When In4CuMg5 (P4/mmm, No. 123) is calculated with r2SCAN, the unit cell volume (10 atoms) is 211.8 Å³.
We ran r²SCAN+rVV10 on TaO4Cl (P321, No. 150) and found that its unit cell volume is 299.3 Å³ and its number of formula units Z is 3.
When BaRuPtO6 (P312) is calculated with MACE-MPA-0 (machine-learned potential), the unit cell volume (Z = 1) is 142.8 Å³.
We ran r2SCAN on In2AsN (P-4m2, No. 115) and found that its unit cell volume is 85.40 Å³, its number of formula units Z is 1 and its volume per atom is 21.35 Å³.
We ran r²SCAN0 on PtSTe (F-43m, No. 216) and found that its unit cell volume is 1180 Å³ and its number of atoms in the cell is 48.
When HfTiS4 (C2/m) is calculated with BEEF-vdW, the unit cell volume is 271.6 Å³ and the number of atoms in the cell is 12.
When Ba4ZrAgO8 (Cmmm) is calculated with PBEsol, the unit cell volume is 451.3 Å³, the number of atoms in the cell is 28 and the volume per atom is 16.12 Å³.
We ran optB86b-vdW on Ta2PdS6 (C2/m) and found that its unit cell volume (Z = 2) is 348.5 Å³ and its volume per atom is 19.36 Å³.